{"formula": "Pd8SbAs2", "sg": "C2/m, monoclinic", "xc": "DFT (r2SCAN)", "orbital-resolved DOS at E_F for Pd 4d (eV⁻¹ per Pd atom)": 0.24, "orbital-resolved DOS at E_F for Sb 5s (eV⁻¹ per Sb atom)": 0.081, "orbital-resolved DOS at E_F for Sb 5p (eV⁻¹ per Sb atom)": 0.32, "orbital-resolved DOS at E_F for As 4s (eV⁻¹ per As atom)": 0.045, "orbital-resolved DOS at E_F for As 4p (eV⁻¹ per As atom)": 0.42}
{"formula": "tetragonal PdSe (110) grown on tetragonal MgH2 (110)", "xc": "r2SCAN+rVV10", "work of separation W_sep [J m⁻²]": 0.51, "shortest interatomic distance across the interface [angstrom]": 1.48, "interface dipole potential step ΔV [eV]": 0.31}